Calculated properties

Q: What does HSE06 give for SnIn₂ZnF₆ [R-3]?
A: The clamped-ion dielectric permittivity ε(∞) is 4.71, the n is 2.17, the birefringence δ is 0.672, the normal-incidence reflectivity from ε_∞ is 0.136 and the electronic polarisability is 21.1 Å³ per formula unit.

Q: What does HSE06 give for the (Hᵢ + Ag(Si)) complex in Si (elemental silicon)?
A: The (+/0) donor level above the valence band is 0.20 eV, the (+/0) donor level below the conduction band is 0.95 eV, the (0/-) acceptor level above the valence band is 0.74 eV and the (0/-) acceptor level below the conduction band is 0.40 eV.